{"compound": "Hf2SnC MAX phase", "space_group": "P63/mmc", "method": "r²SCAN", "unit cell volume (8 atoms) [Å³]": 138.5}
{"compound": "rhombohedral intermetallic CoAu3", "space_group": "R-3m, No. 166", "method": "HSE06", "unit cell volume (hexagonal axes) [Å³]": 199.1, "number of atoms in the cell": 12}